crystal & space group & method & result \\
\hline
Pb2SeTe & R-3m, No. 166 & PET-OMat-S (machine-learned potential) & cell volume V (hexagonal axes) 391.5 Å³; number of formula units Z 3; volume per atom 32.62 Å³ \\
NiPdCuGa & F-43m & r²SCAN & cell volume V (Z = 4) 201.6 Å³ \\
Ti4RhPt3 & Pm & r²SCAN & unit cell volume 126.8 Å³; number of atoms in the cell 8; volume per atom 15.85 Å³ \\
Ca2Ga3Si & Cm, No. 8 & r²SCAN+D3(BJ) & conventional cell volume (12 atoms) 243.3 Å³; volume per atom 20.27 Å³ \\
ordered Cs0.25K0.25Rb0.5LiTe & I4mm, No. 107 & MACE-MPA-0 (machine-learned potential) & conventional cell volume 796.9 Å³; number of atoms in the cell 24; volume per atom 33.20 Å³ \\
NbSnSe4 & P-3m1, No. 164 & PBE+D3(BJ) & unit cell volume 138.8 Å³; number of atoms in the cell 6 \\
Sc2S2Te & R3m, No. 160 & r²SCAN+rVV10 & unit cell volume (hexagonal axes) 354.4 Å³; number of atoms in the cell 15 \\
SrAg2Te2 & P-3m1, No. 164 & HISS+SOC & unit cell volume (5 atoms) 147.9 Å³; volume per atom 29.58 Å³ \\